DFT results

PBE+D3(BJ) predicts that Bi₄SeTe₅ in R3m has a cell volume V (hexagonal axes) of 979.8 Å³ and a number of atoms in the cell of 30.
r2SCAN+rVV10 predicts that AuMgS₄ScSi in R3̄ has a cell volume V (hexagonal axes) of 2821 Å³ and a number of formula units Z of 18.
PBE+D3(BJ) gives hafnium ditelluride (HfTe₂) in P3̄m1 a cell volume V of 85.63 Å³ and a number of atoms in the cell of 3.
PBEsol predicts that B₂BaPt₂ in I4/mmm has a volume of the conventional unit cell (10 atoms) of 171.9 Å³ and a volume per atom of 17.19 Å³.
PBE predicts that PdPtSi₂ in P2₁/m has a conventional cell volume (8 atoms) of 121.8 Å³.
r2SCAN predicts that Hf₃Ir in Pm3̄n has a volume of the conventional unit cell of 152.2 Å³, a number of formula units Z of 2 and a volume per atom of 19.03 Å³.
r2SCAN gives Ga₂InSrTl in I4̄m2 a unit cell volume of 254.9 Å³, a number of formula units Z of 2 and a volume per atom of 25.49 Å³.
PBEsol predicts that full-Heusler Co₂GaMn has a cell volume (Z = 4) of 180.9 Å³.
r2SCAN gives Ti4WCu3 in P4/mmm a unit cell volume of 118.6 Å³ and a number of atoms in the cell of 8.
r2SCAN predicts that Ir₇Sc₄Si₆ in Im3̄m has a unit cell volume of 516.5 Å³ and a number of atoms in the cell of 34.
LDA predicts that B₂HfZr in Amm2 has a volume of the unit cell of 100.9 Å³ and a number of formula units Z of 2.
PET-OMAD-S (machine-learned potential) predicts that ScNbN2 in P63/mmc has a unit cell volume of 84.69 Å³, a number of atoms in the cell of 8 and a volume per atom of 10.59 Å³.
HSE06 predicts that F₃Pb in Fm3̄m has a unit cell volume of 733.0 Å³ and a number of formula units Z of 8.
r2SCAN gives Bi₂CaCr₂ in Pmma a unit cell volume (Z = 16) of 1903 Å³.
r2SCAN predicts that AlPt₉Ti₂ in P4/mmm has a cell volume (Z = 1) of 179.3 Å³.
r2SCANh gives 1T-platinum disulfide a unit cell volume (Z = 1) of 61.98 Å³.
SCAN gives cubic CsPbBr3 in Pm-3m a cell volume V (5 atoms) of 207.0 Å³.
SevenNet-0 (machine-learned potential) gives AlN₂W in P3m1 a unit cell volume (Z = 1) of 46.54 Å³.
rev-vdW-DF2 predicts that Mo₃Te₈V in Imm2 has a cell volume V of 600.7 Å³ and a number of formula units Z of 2.
MACE-MPA-0 (machine-learned potential) gives InSnTe2 in P4/mmm a unit-cell volume (Z = 1) of 128.2 Å³.
PBE gives BiGaO₃ in R3c a unit cell volume (hexagonal axes) of 379.4 Å³ and a number of atoms in the cell of 30.
r2SCAN+rVV10 predicts that Cl₂Cs₂I₂Sr in I4/mmm has a unit cell volume of 604.1 Å³, a number of atoms in the cell of 14 and a volume per atom of 43.15 Å³.
PET-OMat-S (machine-learned potential) gives Ga₂InN₄Sc in Pm a conventional cell volume of 107.6 Å³ and a number of formula units Z of 1.
PBE predicts that zincblende boron phosphide has a unit-cell volume of 93.99 Å³, a number of formula units Z of 4 and a volume per atom of 11.75 Å³.
r2SCAN gives AlSi₂Th in P6̄m2 a volume of the conventional unit cell of 177.6 Å³ and a number of atoms in the cell of 8.
PET-OMat-S+D3(BJ) (machine-learned potential) predicts that orthorhombic silicon disulfide in Ibam has a unit cell volume (12 atoms) of 285.4 Å³.
WC gives Cd₃HgS₂Te₂ in R3m a unit cell volume (hexagonal axes) of 710.7 Å³ and a number of formula units Z of 3.
PET-OMat-S (machine-learned potential) predicts that BaSn in Cmcm has a cell volume V of 326.5 Å³, a number of formula units Z of 4 and a volume per atom of 40.81 Å³.
r2SCAN gives MgO₄Zn₃ in Pm a conventional cell volume of 94.46 Å³ and a number of formula units Z of 1.
r2SCAN gives CdN₂Ti₃ in P6₃/mmc a unit cell volume (Z = 2) of 152.3 Å³ and a volume per atom of 12.69 Å³.
PBEsol+D3 predicts that CdS in P42/mnm has a conventional cell volume of 201.2 Å³, a number of formula units Z of 4 and a volume per atom of 25.15 Å³.
PBE gives wurtzite aluminum antimonide a cell volume of 120.2 Å³ and a number of formula units Z of 2.